Simulation summary

Formula & Symmetry & Case & Method & Theoretical band gap [eV] \\
\hline
ScCoC & P42/mmc & spins alternating (100) planes & WC & 0.0 \\
tetragonal Ag9 Cu1 (101) surface & P4/mmm & 11.3 Å film & DFT-HSE06 & 0.0 \\